hexagonal PtY8S3 (P63mc, No. 186)
functional: r2SCAN+rVV10
convex hull distance ΔE_hull: 99 meV atom⁻¹
E_coh: 5.48 eV per atom
DOS at EF: 0.61 per eV per atom
unenhanced Sommerfeld coefficient γ: 17.2 mJ/(mol K²)
theoretical density: 5.14 g/cm³
formation energy with SOC: -1.306 eV per atom

hexagonal MnTi6Sb2 (P-62m, No. 189)
functional: r²SCAN
convex hull distance ΔE_hull: 34 meV atom⁻¹
E_coh: 4.42 eV per atom
DOS at EF: 0.70 per eV per atom
unenhanced Sommerfeld coefficient γ: 14.85 mJ/(mol K²)
theoretical density: 6.11 g/cm³
formation energy with SOC: -0.376 eV per atom